[DFT (r2SCAN)] SnC2N4 in Pn-3m: unit cell volume = 388.0 Å³, number of atoms in the cell = 14
[GFN1-xTB (tight binding)] Zr2WMoS8 in P3m1 (remark: doubtful: it relaxed to a cell whose proportions differ from the given one's by over 8%): unit-cell volume = 230.9 Å³, number of formula units Z = 1, volume per atom = 19.25 Å³
[DFT (r2SCAN)] VMoPd4 in P4/mmm: cell volume = 88.50 Å³, number of formula units Z = 1
[DFT (r2SCAN)] Ti5Fe4Rh in P4/mmm (remark: doubtful): unit cell volume = 135.8 Å³, number of formula units Z = 1
[PET-OMat-S (machine-learned potential)] titanium (Ti) in P6/mmm: cell volume V (3 atoms) = 51.42 Å³
[DFT-PBE] Co6B2Pb5 in P-62m: volume of the conventional unit cell (13 atoms) = 205.0 Å³, volume per atom = 15.77 Å³
[r2SCAN+rVV10] Ca2Ag2Ni7Au in Pm: volume of the conventional unit cell = 171.8 Å³, number of formula units Z = 1, volume per atom = 14.32 Å³
[PET-OMat-S (machine-learned potential)] Sr2SeH2 in I4/mmm: unit cell volume = 205.4 Å³, number of formula units Z = 2
[PET-OMat-S (machine-learned potential)] Mg2Zn4Se5S in P1: cell volume V (Z = 1) = 289.2 Å³
[r2SCAN+rVV10] Hf2NbMo3 in R-3m: cell volume (hexagonal axes, Z = 3) = 327.9 Å³
[DFT (r2SCAN)] 2H-CuInO2 in P63/mmc: unit cell volume (Z = 2) = 110.1 Å³
[SCAN] GeSi3 in P3m1: volume of the conventional unit cell = 82.58 Å³, number of atoms in the cell = 4
[MACE-MPA-0 (machine-learned potential)] In6SiS in P-6m2: unit cell volume = 242.7 Å³, number of formula units Z = 1
[MACE-MPA-0 (machine-learned potential)] Ga4PAsSb2 in Ama2: conventional cell volume = 820.7 Å³, number of formula units Z = 4
[DFT (r2SCAN)] PdBi in P63/mmc: cell volume V (Z = 2) = 90.65 Å³
[DFT (r2SCAN)] MgBeF4 in I41/a: volume of the unit cell (24 atoms) = 216.2 Å³
[r2SCAN+rVV10] Mn2Cd4Sb2Te3 in P3m1: unit cell volume (11 atoms) = 343.1 Å³
[DFT (r2SCAN)] gadolinium oxyhydroxide (GdO(OH)) in Pnma: conventional cell volume (16 atoms) = 162.7 Å³
[DFT-PBE] cesium arsenide (Cs3As) in P63cm: unit cell volume = 1210 Å³, number of formula units Z = 6
[PET-OMat-S (machine-learned potential)] HfPt6Ga in P4/mmm: conventional cell volume = 127.1 Å³, number of atoms in the cell = 8
[DFT (r2SCAN)] Ti4PdAu in Cmmm: cell volume (12 atoms) = 197.8 Å³
[CHGNet 0.3.0+D3(BJ) (machine-learned potential)] hafnium germanate (HfGeO4) in Cmmm: unit cell volume (Z = 2) = 132.7 Å³
[DFT (r2SCAN)] AgHfVO5 in C2/c (remark: doubtful: it relaxed to a cell whose proportions differ from the given one's by over 8%): cell volume V (32 atoms) = 456.0 Å³, volume per atom = 14.25 Å³
[DFT (LDA)] PbBi2O6 in P-31m: cell volume V (Z = 1) = 138.3 Å³, volume per atom = 15.37 Å³